Computed values

compound	space group	case	functional	remark	result
Al₃Co₄La	No. 166	-	r²SCAN	-	density 6.573 g/cm³; mean distance to the nearest neighbour 2.455 Å; lattice constant a 3.989 Å; lattice constant c 25.05 Å; mean distance from the Co site to its first shell of neighbours 2.561 Å
Ge₄SeSTe₂	No. 82	-	HSE	-	calculated band gap 0.00 eV
Cu2InAlTe4	I-4	Te vacancy	DD-RSH-CAM	-	transition level above valence band (+2/0) 0.07 eV; transition level below conduction band (+2/0) 1.83 eV; transition level above valence band (0/-2) 1.38 eV; transition level below conduction band (0/-2) 0.52 eV
ilmenite-type VCuO₃	No. 148	-	r2SCAN with spin–orbit coupling	The undoped crystal's own electrons and holes change the coefficient by 10 μV/K or more up to 10¹⁹ per cm³ at 600 K and up to 10²⁰ at 900 K, and the second set's often at heavier doping and lower temperature too. Those values, of which some even have their sign reversed, hang on the gap, and on giving electrons and holes the same relaxation time. r2SCAN usually makes a gap too narrow. HSE06 gives these bands a gap of 1.43 eV	undoped carriers of each sign (600 K) 3.3e+18 per cm³; undoped carriers of each sign (900 K) 5.8e+19 per cm³
Zn₁₇Er₂	No. 166	-	r²SCAN	-	plasma frequency 4.35 eV; rms Fermi velocity 7.43 ×10⁵ m/s; resistivity times mean free path 20.1 ×10⁻¹⁶ Ω m²; lowest plasma frequency 4.30 eV; highest plasma frequency 4.47 eV; resistivity times mean free path along best axis 19.7 ×10⁻¹⁶ Ω m²
YLa₃Sb₂Se₂	No. 6	-	r²SCAN	-	energy of formation -1.85 eV per atom
Cs₃YbS₃O₁₂	No. 9	(010) surface plane, top layer Cs (out of CsO), then O (out of CsO) and Cs	r²SCAN	-	moment within spheres of topmost atoms (Yb) 0.93 μB
Rb3Mg2NpSe6	C2/m	-	r2SCAN+rVV10	-	energy above hull 58 meV/atom; cohesive energy 3.70 eV/atom; density 5.00 g/cm³; formation energy with spin-orbit coupling -1.439 eV/atom
WHo₃B₇	No. 63	-	r²SCAN	-	energy of formation -0.68 eV per atom
HgZnTe2	Pmn21	-	r2SCAN+rVV10	-	electron density of states mass 0.052 m_e; effective density of conduction states at 300 K 3e+17 per cm³; distance to the next conduction band 1.41 eV; hole mass 0.39 m_e; hole density of states mass 0.84 m_e; effective density of valence states at 300 K 1.9e+19 per cm³
TlLaSeTe	No. 187	-	HSE	-	calculated band gap 1.89 eV
ZrNi4As2	P42/mnm	(211) surface, ending in Ni over NiAs	r²SCAN	-	surface energy 1.52 J/m²